Compound & Space group & measured & Functional & Result \\
\hline
ZnO (zinc oxide) & - & thermal conductivity 0.54 W/(cm K) (wurtzite, 300 K), thermal conductivity 60 W/(m K) (wurtzite, in the basal plane), thermal conductivity 54 W/(m K) (single crystal, along c, 300 K) & DFT-PBEsol & lowest optical phonon at the zone centre (negative if imaginary) 88.53 cm⁻¹; mean lattice thermal conductivity at 300 K 47.63 W/(m K); lattice thermal conductivity across the c axis at 300 K 45.83 W/(m K); lattice thermal conductivity along the c axis at 300 K 51.23 W/(m K); mean lattice thermal conductivity at 300 K with a single isotope of each element 52.79 W/(m K) \\
Nb2Se5Ta & P21/m & - & r2SCAN+rVV10 & density 7.43 g/cm³; energy above competing phases -4 meV/atom; states at Fermi level 0.35 per eV per atom \\